DFT results

| Compound | Symmetry | Method | Result |
|---|---|---|---|
| Ag2BiTeI3 | Amm2 | r²SCAN+rVV10 | conventional cell volume 479.2 Å³; number of formula units Z 2 |
| IrSiGe | Pmn21 | HSE06 | conventional cell volume 96.76 Å³; number of formula units Z 2 |
| CuGa₃P₂S₂ | P4̄m2 | r²SCAN+rVV10 | conventional cell volume 153.9 Å³; number of formula units Z 1 |
| SrAg₂Ge₂ | I4/mmm | r2SCAN | conventional cell volume 215.0 Å³; number of atoms in the cell 10; volume per atom 21.50 Å³ |
| TiV₃N₂ | Imma | r2SCAN | conventional cell volume (24 atoms) 264.1 Å³ |
| Nb2TaV2Al | C2/m | PBEsol | conventional cell volume (12 atoms) 190.3 Å³; volume per atom 15.85 Å³ |
| K2HgSnSe4 | I-42m | r²SCAN+rVV10 | conventional cell volume (16 atoms) 448.5 Å³ |
| CoPd₁₂Au₃ | P4/mmm | r2SCAN | conventional cell volume 243.8 Å³; number of formula units Z 1; volume per atom 15.24 Å³ |
| K2La2Ti3O10 | I4/mmm | r2SCAN | conventional cell volume (34 atoms) 447.4 Å³ |
| Mg₅CoO₆ | C2/m | r²SCAN+U | conventional cell volume 224.6 Å³; number of formula units Z 2 |
| La₁₅AgO₂₄ | I4/m | r2SCAN | conventional cell volume (Z = 2) 1360 Å³ |
| Bi₄O₇ | P1̄ | HSE06 | conventional cell volume (Z = 2) 345.0 Å³ |
| TiIrCuAl6 | P4mm | PBEsol | conventional cell volume 155.1 Å³; number of atoms in the cell 9 |
| TmIn(BO₃)₂ | R3̄ | HSE06 | conventional cell volume (hexagonal axes) 327.6 Å³; number of atoms in the cell 30 |
| Au₄Sn | I4/m | HISS | conventional cell volume 184.2 Å³; number of formula units Z 2 |
| Pd₃Zn | Pm3̄m | r2SCAN | conventional cell volume 58.08 Å³; number of formula units Z 1 |
| SnZn4Se5 | Imm2 | PET-OMat-S (machine-learned potential) | conventional cell volume (Z = 2) 521.9 Å³ |
| PbZnSeTe | R3m | PBE+D3(BJ) | conventional cell volume (hexagonal axes) 407.5 Å³; number of atoms in the cell 12; volume per atom 33.96 Å³ |
| Zr₂WGe₆ | C222 | HSE06 | conventional cell volume 301.8 Å³; number of formula units Z 2 |
| ZrPdGe | Pnma | HISS+SOC | conventional cell volume 202.9 Å³; number of atoms in the cell 12 |
| ZnTe | F-43m | PET-MAD-S 1.6+D3(BJ) (machine-learned potential) | conventional cell volume (Z = 4) 223.8 Å³ |
| Cs₂KTlF₆ | C2/m | r2SCAN | conventional cell volume (20 atoms) 414.4 Å³ |
| InGaAl₂S₅O | P1 | PBEsol | conventional cell volume 375.0 Å³; number of atoms in the cell 20 |
| Cu₂RhCo₄Ni | P4/mmm | rVV10 | conventional cell volume (8 atoms) 95.10 Å³ |
| Ga₅N₃P₂ | R3̄m | optPBE-vdW | conventional cell volume (hexagonal axes) 382.8 Å³; number of formula units Z 3 |
| Al₂GaP₂As | I4mm | revTPSS | conventional cell volume 202.8 Å³; number of atoms in the cell 12; volume per atom 16.90 Å³ |
| Sc₃Sn | Pm3̄m | SevenNet-0 (machine-learned potential) | conventional cell volume 92.18 Å³; number of atoms in the cell 4; volume per atom 23.05 Å³ |
| HfAsTe | Immm | r²SCAN+rVV10 | conventional cell volume (12 atoms) 276.6 Å³; volume per atom 23.05 Å³ |
| ordered Ge₀.₂₅Si₀.₇₅O₂ | P312 | rigid-ion Morse (force field) | conventional cell volume 422.7 Å³; number of atoms in the cell 24 |
| Fe₂MnGe | P2₁/m | r2SCAN | conventional cell volume 102.4 Å³; number of atoms in the cell 8; volume per atom 12.80 Å³ |
| Hf₃TaSe₈ | P3̄m1 | r²SCAN+rVV10 | conventional cell volume (Z = 1) 293.3 Å³ |
| MnCu₃N | Pm3̄m | r2SCAN | conventional cell volume (5 atoms) 59.67 Å³; volume per atom 11.93 Å³ |